compound; symmetry; functional; result
smirnite (Bi2O2(TeO3)); -; r2SCAN meta-GGA; high-frequency dielectric constant 5.16
NaSbSe2; R-3m; r2SCAN meta-GGA; "high-frequency dielectric constant 10.63; minimum optical vibrational frequency 48 cm-1; highest Γ-point phonon frequency including LO–TO splitting 207 cm-1; largest principal refractive index 3.59; mean Born effective charge Z* of antimony 5.07 e"
LiBeF3; C2/c; r2SCAN meta-GGA; high-frequency dielectric constant 1.95
AuGeSb2Se5; P2/m; r2SCAN meta-GGA; high-frequency dielectric constant 23.75
CaRe2O8; P-3m1; r2SCAN meta-GGA; "high-frequency dielectric constant 2.52; frequency of the lowest Γ-point optical mode 17 cm-1; highest Γ-point phonon frequency including LO–TO splitting 1036 cm-1"
TlPd2S3; R-3m; r2SCAN meta-GGA; high-frequency dielectric constant 13.49
CaSc2O4; Pnma; r2SCAN meta-GGA; "high-frequency dielectric constant 4.22; frequency of the lowest Γ-point optical mode 106 cm-1; highest Γ-point phonon frequency including LO–TO splitting 716 cm-1; mean wavenumber of the polar vibrational modes 235 cm-1"
Ti2O3(TeO3); P21; r2SCAN meta-GGA; high-frequency dielectric constant 5.67
KNa2B3O6; Cc; r2SCAN meta-GGA; "high-frequency dielectric constant 2.35; minimum optical vibrational frequency 72 cm-1; highest Γ-point phonon frequency including LO–TO splitting 1567 cm-1; polar coupling factor 1/ε(∞) − 1/ε(0) 0.287"
Li4HfTe4; P2/m; r2SCAN meta-GGA; "high-frequency dielectric constant 7.45; minimum optical vibrational frequency 52 cm-1; highest Γ-point phonon frequency including LO–TO splitting 383 cm-1; largest principal refractive index 3.04; largest principal component of the Born dynamical charge on hafnium 7.72 e"
KIO3; Pna2_1; r2SCAN meta-GGA; "high-frequency dielectric constant 3.18; frequency of the lowest Γ-point optical mode 48 cm-1; highest Γ-point phonon frequency including LO–TO splitting 811 cm-1; mean wavenumber of the polar vibrational modes 109 cm-1"